Simulation summary

Calculations on SrMgSn2 (P4/mmm, No. 123) with DFT-r2SCAN yield an interband ε_2 at 0.5 eV of 113, an interband ε_2 at 0.75 eV of 48, an interband ε_2 at 1 eV of 24, an interband ε_2 at 1.25 eV of 17, an interband ε_2 at 1.5 eV of 14 and an interband ε_2 at 2 eV of 11.

Calculations on MgPt3Ga3 (R-3, No. 148) with DFT-r2SCAN yield an interband ε_2 at 0.5 eV of 53, an interband ε_2 at 0.75 eV of 39, an interband ε_2 at 1 eV of 32, an interband ε_2 at 1.25 eV of 28, an interband ε_2 at 1.5 eV of 26 and an interband ε_2 at 2 eV of 26.

Calculations on RhRuSe4 (P2_1/c, No. 14) with DFT-r2SCAN yield an interband ε_2 at 3 eV of 20 and an interband ε_2 at 5 eV of 11.

Calculations on WC-type MoN (P-6m2) with DFT-r2SCAN yield an interband ε_2 at 0.5 eV of 25, an interband ε_2 at 0.75 eV of 47, an interband ε_2 at 1 eV of 36, an interband ε_2 at 1.25 eV of 16, an interband ε_2 at 1.5 eV of 9.1 and an interband ε_2 at 2 eV of 4.5.

With DFT-r2SCAN, we obtain for Pt2NiGe (I4/mcm) an interband ε_2 at 3 eV of 16 and an interband ε_2 at 5 eV of 8.6.

With DFT-r2SCAN, we obtain for GdTaSi (P4/nmm, No. 129) an interband ε_2 at 0.5 eV of 15, an interband ε_2 at 0.75 eV of 20, an interband ε_2 at 1 eV of 18, an interband ε_2 at 1.25 eV of 15, an interband ε_2 at 1.5 eV of 17 and an interband ε_2 at 2 eV of 19.

Calculations on CrNi2Pd (P4/mmm) with DFT-r2SCAN yield an interband ε_2 at 3 eV of 15 and an interband ε_2 at 5 eV of 6.2.

With DFT-r2SCAN, we obtain for Nb2Rh5Si (Pbam, No. 55) an interband ε_2 at 0.5 eV of 41, an interband ε_2 at 0.75 eV of 36, an interband ε_2 at 1 eV of 32, an interband ε_2 at 1.25 eV of 32, an interband ε_2 at 1.5 eV of 30 and an interband ε_2 at 2 eV of 29.